| Formula | Symmetry | Theory | Result | experiment |
|---|---|---|---|---|
| GaSi3P | Pmn21, orthorhombic | r²SCAN | density 3.04 g/cm³; energy above competing phases 26 meV/atom; cohesive energy 4.23 eV/atom | - |
| Mo2GeSi | Fm-3m, cubic | GGA-PBEsol | density 8.511 g/cm³; mean distance to the nearest neighbour 2.647 Å; lattice constant a 6.112 Å; mean distance from the Mo site to its 8 nearest neighbours 2.647 Å | - |
| Mn6Co2N (manganese cobalt nitride) | I4/mmm, tetragonal | r²SCAN | density 6.96 g/cm³; cohesive energy 3.94 eV/atom; states at Fermi level 0.365 per eV per atom | - |
| CsHgCl3 | P3221 | r2SCAN+rVV10 | density 4.74 g/cm³; energy above competing phases -9 meV/atom; cohesive energy 2.59 eV/atom | - |
| PbBi2Se4 | Pnma | r2SCAN+rVV10 | density 7.82 g/cm³; cohesive energy 3.21 eV/atom | - |
| Li2ThBi2 | P-3m1 | r2SCAN+rVV10 | density 7.82 g/cm³; energy above competing phases 6 meV/atom; cohesive energy 3.66 eV/atom | - |
| TmNiBeSi (thulium nickel beryllium silicide) | Cmcm, orthorhombic | GGA-PBE | density 7.35 g/cm³; energy above competing phases 118 meV/atom; states at Fermi level 0.48 per eV per atom | - |
| K2Sn2O3 (potassium tin oxide) | R-3m, rhombohedral | r²SCAN | density 3.59 g/cm³; energy above competing phases 69 meV/atom; cohesive energy 3.91 eV/atom | K2Sn2O3 (rhombohedral, R-3m): density = 3.98 g/cm³ |
| Hg4MnSe5 | R3m | r2SCAN+rVV10 | density 7.40 g/cm³; energy above competing phases 32 meV/atom; cohesive energy 2.35 eV/atom; states at Fermi level 0.01 per eV per atom | - |
| Y-Sn compound Y3Sn | I-4, tetragonal | r²SCAN | density 5.19 g/cm³; energy above competing phases 57 meV/atom; cohesive energy 4.43 eV/atom; states at Fermi level 0.58 per eV per atom | - |
| CeCl2F6 | Imm2, orthorhombic | r2SCAN+rVV10 | density 3.69 g/cm³; energy above competing phases 122 meV/atom; cohesive energy 3.71 eV/atom | - |
| Li2CuCl4 (Kochi's catalyst) | C2/m, monoclinic | r²SCAN | density 2.71 g/cm³; energy above competing phases 10 meV/atom; cohesive energy 3.24 eV/atom | - |
| CsGdS2 (cesium gadolinium sulfide) | R-3m, rhombohedral | r²SCAN | density 4.92 g/cm³; energy above competing phases -174 meV/atom; cohesive energy 4.76 eV/atom | - |
| CeMgRu2B8 | Amm2 | r²SCAN | density 6.27 g/cm³; energy above competing phases 55 meV/atom; cohesive energy 6.08 eV/atom; states at Fermi level 0.23 per eV per atom | - |
| CaFe3O6 (calcium iron oxide) | R-3, rhombohedral | r2SCAN+U | density 4.70 g/cm³; energy above competing phases 104 meV/atom | - |
| Na2BaFeO5 | P4/nmm | r2SCAN+U | density 4.39 g/cm³ | - |
| LaRu2As2 | I4/mmm | r2SCAN+rVV10 | density 8.67 g/cm³; energy above competing phases 6 meV/atom; cohesive energy 5.62 eV/atom; states at Fermi level 0.45 per eV per atom | - |
| SiO2 (silicon(IV) oxide) | I4/mcm, tetragonal | r2SCAN+rVV10 | density 2.70 g/cm³; energy above competing phases 445 meV/atom; cohesive energy 6.12 eV/atom | SiO2 (amorphous): density = 2.27 g/cm³ (300 K); SiO2 (phase not stated): cohesive energy = 1864.9 kJ/mol (enthalpy of atomisation at 298 K) |
| Ca-Zn-Al compound CaZnAl | P63/mmc, hexagonal | r²SCAN | density 3.36 g/cm³; energy above competing phases 40 meV/atom; cohesive energy 2.68 eV/atom; states at Fermi level 0.36 per eV per atom | - |
| KGaH4 (potassium tetrahydrogallate) | Cmcm, orthorhombic | r²SCAN | density 1.80 g/cm³; energy above competing phases 21 meV/atom; cohesive energy 2.41 eV/atom | - |
| K2MnCrO4 (potassium manganese chromium oxide) | Pc, monoclinic | r2SCAN+U | density 3.17 g/cm³ | - |
| Ca3Ni4As4 | P-6m2 | r²SCAN | density 4.76 g/cm³; energy above competing phases 203 meV/atom; cohesive energy 3.93 eV/atom; states at Fermi level 0.84 per eV per atom | - |
| MgPtO3 (magnesium platinum oxide) | R-3, rhombohedral | r²SCAN | density 8.27 g/cm³; energy above competing phases 11 meV/atom; cohesive energy 4.74 eV/atom | - |
| Y3Cu2Ge3 (yttrium copper germanide) | P-62m, hexagonal | GGA-PBE | density 5.98 g/cm³; energy above competing phases 147 meV/atom; cohesive energy 4.46 eV/atom; states at Fermi level 0.69 per eV per atom | - |